At the r²SCAN+rVV10 level, Ba2NbO2F4 [I4/mmm, no. 139] shows an atomic volume of 15 Å³ per atom. When Na2S5 (Pnma) is measured, the density is 2.08 g/cm³. At the r²SCAN level, sodium pentasulfide [R-3, no. 148] shows a density of 1.73 g/cm^3 and a cohesive energy of the solid of 2.93 eV per atom. At the GGA-PBEsol level, Ga2AlAs2Sb [Imm2, no. 44] shows a lowest q = 0 optical phonon frequency ν_opt (minus sign if imaginary) of 59.21 cm-1. At the RPBE level, Al3P2Sb [I-4m2, no. 119] (+1.6% biaxial strain in (001), no Poisson relaxation) (remark: doubtful) shows a directionally averaged hole effective mass (harmonic mean) of 0.281 m₀. At the r²SCAN+rVV10 level, ThBi [Pm-3m] shows a magnetization M of 0.4 μB per atom. At the GFN1-xTB (tight binding) level, W4SSe7 [P3m1] (-1.2% biaxial strain in the (0001) plane) shows a theoretical band-gap energy of 1.1 eV. At the phonons alone in r²SCAN, at 300 K level, YHg [Pm-3m, no. 221] shows an electron MFP at room temperature from r²SCAN of 4.7 nm. According to r²SCAN, Na3AgO2 [Ibam, no. 72] has a density of 4.00 g/cm^3, a decomposition energy (negative if stable) of -32 meV per atom and a cohesive energy of the solid of 3.13 eV per atom.